{"formula": "Mn3Co8Si5", "sg": "Pm-3m", "case": "antimony dissolved at low concentration", "xc": "r²SCAN", "enthalpy of solution of Sb substituting for Si [eV]": 0.73, "solution energy of Sb on the Si site at saturation [eV]": 0.92, "relaxation volume of Sb on the Si site [Å³]": 9.7}